* trigonal Co8H (P-3m1): r2SCAN total spin moment per formula unit 14.01 μB
* orthorhombic Li2SiO3 (Cmc21): HSE06 magnetic moment 0.00 μB per formula unit
* rhombohedral Ni15Y15PbTlO56 (R-3m): r2SCAN+U magnetic moment 0.00 μB per formula unit
* MgBe3Te4 (I-42m): r2SCAN magnetic moment 0.00 μB/formula unit